Calculated properties

W4Mo3Cr (space group P4/mmm) was studied in r²SCAN, where its σ_abs/V for a small spherical nanoparticle in water at λ = 400–700 nm equals 9.8 μm²/μm³ and its σ_abs/V for a small spherical nanoparticle in water at λ = 700–1350 nm equals 4.2 μm²/μm³.
Within r²SCAN, UPtGe (space group Imm2) is found to have a σ_abs/V for a small spherical nanoparticle in water at λ = 400–700 nm of 13 μm²/μm³ and a σ_abs/V for a small spherical nanoparticle in water at λ = 700–1350 nm of 4.3 μm²/μm³.